Calculated properties

PET-MAD-S 1.6 (machine-learned potential) predicts that Ba₂SrSb₂ [P3̄m1] has a G_Hill of 15.97 GPa, a Young's modulus (Voigt–Reuss–Hill average) of 40.52 GPa, a c11 of 55.08 GPa, a c12 of 24.35 GPa, a c13 of 16.32 GPa and a c33 of 42.90 GPa.

PET-OMat-S (machine-learned potential) gives Be₂Cd₃S₄Te [R3m] a G_Hill of 19.26 GPa, a Young's modulus (Voigt–Reuss–Hill average) of 51.87 GPa, a c11 of 76.30 GPa, a c12 of 45.09 GPa, a c13 of 37.70 GPa and a c33 of 118.6 GPa.

PET-MAD-S 1.6 (machine-learned potential) predicts that ordered Mg₀.₈Zn₀.₂S [R3m] has a G_Hill of 22.77 GPa, a Young's modulus (Voigt–Reuss–Hill average) of 60.74 GPa, a c11 of 98.97 GPa, a c12 of 44.85 GPa, a c13 of 38.14 GPa and a c33 of 108.1 GPa.

rVV10 gives In2GaTeSe2 [P3m1] a G_Hill of 14.18 GPa, a Young's modulus (Voigt–Reuss–Hill average) of 36.33 GPa, a c11 of 61.37 GPa, a c12 of 19.62 GPa, a c13 of 14.68 GPa and a c33 of 37.20 GPa.

MACE-MPA-0 (machine-learned potential) predicts that BiNbO4 [C2/c] has a G_Hill of 46.31 GPa, a Young's modulus (Voigt–Reuss–Hill average) of 124.0 GPa, a ν (Hill average) of 0.339, a vL (polycrystal) of 5.053 km/s, a polycrystalline transverse sound velocity of 2.492 km/s and a Debye temperature (elastic) of 349.1 K.

MACE-MPA-0 (machine-learned potential) gives Ni₇Ge₂Si₂ [P3m1] a G_Hill of 48.82 GPa, a Young's modulus (Voigt–Reuss–Hill average) of 133.2 GPa, a c11 of 271.0 GPa, a c12 of 181.3 GPa, a c13 of 86.96 GPa and a c33 of 243.7 GPa.

MACE-MPA-0 (machine-learned potential) predicts that Nb₅Ru₃ [P4/mmm] (remark: doubtful: the cell is unstable against strain in DFT) has a G_Hill of 43.36 GPa, a Young's modulus (Voigt–Reuss–Hill average) of 122.0 GPa, a c11 of 253.9 GPa, a c12 of 197.7 GPa, a c13 of 182.5 GPa and a c33 of 337.6 GPa.

PET-OMat-S (machine-learned potential) predicts that Hg₂Cd₃S₂Te₃ [R3m] has a G_Hill of 13.17 GPa, a Young's modulus (Voigt–Reuss–Hill average) of 35.45 GPa, a c11 of 60.30 GPa, a c12 of 28.64 GPa, a c13 of 25.04 GPa and a c33 of 67.36 GPa.

MACE-MPA-0 (machine-learned potential) predicts that Pt₂Co₃NiCu₆ [Cm] has a G_Hill of 60.87 GPa, a Young's modulus (Voigt–Reuss–Hill average) of 163.2 GPa, a frequency of the highest optical mode at Γ in the computed cell of 234.8 cm⁻¹, a formation energy referenced to the Amm2 phases of PtNi₂Cu₃ and PtCo₂Cu₃ of -0.270 meV per atom, a ν (Hill average) of 0.341 and a vL (polycrystal) of 4.744 km/s.

MACE-MPA-0 (machine-learned potential) gives Ba2TaSnO6 [Fm-3m] a G_Hill of 62.17 GPa, a Young's modulus (Voigt–Reuss–Hill average) of 151.8 GPa, a c11 of 178.1 GPa, a c12 of 47.18 GPa, a c44 of 60.08 GPa and a ν (Hill average) of 0.221.

MACE-MPA-0 (machine-learned potential) predicts that NiVO₄ [C2/m] has a G_Hill of 41.67 GPa, a Young's modulus (Voigt–Reuss–Hill average) of 109.3 GPa, a ν (Hill average) of 0.311, a vL (polycrystal) of 6.096 km/s, a polycrystalline transverse sound velocity of 3.191 km/s and a Debye temperature (elastic) of 467.5 K.

r²SCAN gives ScBiSbInO₆ [R3] a G_Hill of 35.14 GPa, a Young's modulus (Voigt–Reuss–Hill average) of 84.86 GPa, a c11 of 140.1 GPa, a c12 of 57.78 GPa, a c13 of 3.74 GPa and a c33 of 71.00 GPa.

MACE-MPA-0 (machine-learned potential) predicts that TiVGe [Ima2] has a G_Hill of 79.25 GPa, a Young's modulus (Voigt–Reuss–Hill average) of 200.7 GPa, a ν (Hill average) of 0.266, a vL (polycrystal) of 6.305 km/s, a polycrystalline transverse sound velocity of 3.558 km/s and a Debye temperature (elastic) of 476.1 K.

MACE-MPA-0 (machine-learned potential) gives Ta₂IrGe₂ [P4/mbm] a G_Hill of 88.03 GPa, a Young's modulus (Voigt–Reuss–Hill average) of 228.4 GPa, a c11 of 299.0 GPa, a c12 of 152.6 GPa, a c13 of 140.3 GPa and a c33 of 240.3 GPa.

SevenNet-l3i5 (machine-learned potential) predicts that HfTi₂V₂N₅ [R3m] has a G_Hill of 97.83 GPa, a Young's modulus (Voigt–Reuss–Hill average) of 263.3 GPa, a c11 of 399.0 GPa, a c12 of 216.7 GPa, a c13 of 229.7 GPa and a c33 of 415.4 GPa.

GFN1-xTB (tight binding) predicts that Ag₇Ge [Fm3̄m] has a G_Hill of 18.25 GPa, a Young's modulus (Voigt–Reuss–Hill average) of 51.82 GPa, a c11 of 122.5 GPa, a c12 of 100.4 GPa, a c44 of 25.55 GPa and a ν (Hill average) of 0.420.

MACE-MPA-0 (machine-learned potential) gives Ti₈Ta₄Co₃Ni [I4/mmm] a G_Hill of 32.37 GPa, a Young's modulus (Voigt–Reuss–Hill average) of 90.90 GPa, a frequency of the highest optical mode at Γ in the computed cell of 248.0 cm⁻¹, a formation energy referenced to the P4/mmm phases of Ti₂TaNi and Ti₂TaCo of 1.708 meV per atom, a ν (Hill average) of 0.404 and a vL (polycrystal) of 4.709 km/s.

MACE-MPA-0 (machine-learned potential) gives LiLa₂TaS₄O₂ [P1] a G_Hill of 22.71 GPa, a Young's modulus (Voigt–Reuss–Hill average) of 59.20 GPa, a ν (Hill average) of 0.303, a vL (polycrystal) of 3.986 km/s, a polycrystalline transverse sound velocity of 2.119 km/s and a Debye temperature (elastic) of 257.4 K.

SevenNet-l3i5 (machine-learned potential) gives MgCdZn₂O₄ [R3m] a G_Hill of 32.60 GPa, a Young's modulus (Voigt–Reuss–Hill average) of 89.42 GPa, a c11 of 168.6 GPa, a c12 of 87.02 GPa, a c13 of 80.81 GPa and a c33 of 214.2 GPa.

GGA-PBEsol predicts that Li₃Au₃HF₅ [Cm] has a G_Hill of 20.02 GPa, a Young's modulus (Voigt–Reuss–Hill average) of 54.70 GPa, a frequency of the highest optical mode at Γ in the computed cell of 2230 cm⁻¹, a ν (Hill average) of 0.366, a vL (polycrystal) of 3.375 km/s and a polycrystalline transverse sound velocity of 1.551 km/s.

PET-MAD-S 1.6 (machine-learned potential) predicts that HfNbTi₂N₂ [Pm] has a G_Hill of 110.5 GPa, a Young's modulus (Voigt–Reuss–Hill average) of 276.8 GPa, a ν (Hill average) of 0.253, a vL (polycrystal) of 6.356 km/s, a polycrystalline transverse sound velocity of 3.657 km/s and a Debye temperature (elastic) of 511.2 K.

PET-MAD-S 1.6 (machine-learned potential) gives BaMgAg₂In [I4̄m2] a G_Hill of 13.46 GPa, a Young's modulus (Voigt–Reuss–Hill average) of 36.84 GPa, a c11 of 60.87 GPa, a c12 of 35.82 GPa, a c13 of 42.75 GPa and a c33 of 57.12 GPa.

PET-OMAD-S+D3(BJ) (machine-learned potential) gives Ga₂PN [Pmc2₁] a G_Hill of 67.48 GPa, a Young's modulus (Voigt–Reuss–Hill average) of 171.1 GPa, a ν (Hill average) of 0.268, a Vickers hardness (empirical model) of 10.19 GPa, a vL (polycrystal) of 6.438 km/s and a polycrystalline transverse sound velocity of 3.627 km/s.

PET-MAD-S 1.6 (machine-learned potential) gives titanium carbide (TiC) [P6₃/mmc] a G_Hill of 154.2 GPa, a Young's modulus (Voigt–Reuss–Hill average) of 378.1 GPa, an E − E_rocksalt of 478.0 meV per atom, a ν (Hill average) of 0.226, a vL (polycrystal) of 9.706 km/s and a polycrystalline transverse sound velocity of 5.775 km/s. When TiC (Fm-3m) is measured, the shear modulus is 183 GPa (polycrystal, 298 K), the Young's modulus is 440 GPa, the longitudinal speed of sound is 10.09 km/s (ceramic, 96% dense, pulse-echo ultrasonic) and the transverse speed of sound is 6.1 km/s (ceramic, 96% dense, pulse-echo ultrasonic). When TiC (phase not stated) is measured, the Poisson's ratio is 0.19 (near-stoichiometric).

SevenNet-l3i5 (machine-learned potential) predicts that Y₂PdZn [P4/mmm] has a G_Hill of 19.84 GPa, a Young's modulus (Voigt–Reuss–Hill average) of 54.70 GPa, a c11 of 106.1 GPa, a c12 of 62.86 GPa, a c13 of 60.38 GPa and a c33 of 95.85 GPa.

r²SCAN predicts that AgCd₂AlSe₄ [I4̄2m] has a G_Hill of 16.71 GPa, a Young's modulus (Voigt–Reuss–Hill average) of 45.53 GPa, a c11 of 70.47 GPa, a c12 of 48.42 GPa and a c13 of 48.71 GPa.

GGA-PBEsol predicts that V₃Mo [P4/mmm] (remark: doubtful) has a G_Hill of 33.28 GPa, a Young's modulus (Voigt–Reuss–Hill average) of 95.02 GPa, a ν (Hill average) of 0.427, a vL (polycrystal) of 5.856 km/s, a polycrystalline transverse sound velocity of 2.086 km/s and a Debye temperature (elastic) of 296.3 K.

GGA-PBEsol predicts that Mg2Cu6C [Fm-3m] has a G_Hill of 34.67 GPa, a Young's modulus (Voigt–Reuss–Hill average) of 95.32 GPa, a c11 of 159.6 GPa, a c12 of 110.3 GPa, a c44 of 43.59 GPa and a ν (Hill average) of 0.375.

PET-OMAD-S+D3(BJ) (machine-learned potential) gives InAl₄P₄As [I4̄] a G_Hill of 37.66 GPa, a Young's modulus (Voigt–Reuss–Hill average) of 97.79 GPa, a c11 of 122.6 GPa, a c12 of 55.27 GPa, a c13 of 64.69 GPa and a c33 of 113.2 GPa.

SevenNet-0+D3(BJ) (machine-learned potential) gives GaB₃As₃Sb [P3m1] a G_Hill of 38.67 GPa, a Young's modulus (Voigt–Reuss–Hill average) of 103.5 GPa, a c11 of 163.7 GPa, a c12 of 84.54 GPa, a c13 of 69.71 GPa and a c33 of 189.2 GPa.

MACE-MPA-0 (machine-learned potential) gives Ta₂Co₃Ni₃Al₄ [I4/mmm] a G_Hill of 79.58 GPa, a Young's modulus (Voigt–Reuss–Hill average) of 208.5 GPa, a frequency of the highest optical mode at Γ in the computed cell of 350.2 cm⁻¹, a formation energy referenced to the P4/mmm phases of TaCo₃Al₂ and TaNi₃Al₂ of 11.25 meV per atom, a ν (Hill average) of 0.310 and a vL (polycrystal) of 5.664 km/s.

SevenNet-0 (machine-learned potential) predicts that Ta₂PtAl₃ [P3m1] (remark: doubtful: it relaxed to a cell whose proportions differ from the given one's by over 8%) has a G_Hill of 9.17 GPa, a Young's modulus (Voigt–Reuss–Hill average) of 26.93 GPa, a c11 of 139.1 GPa, a c12 of 134.8 GPa, a c13 of 131.8 GPa and a c33 of 239.2 GPa.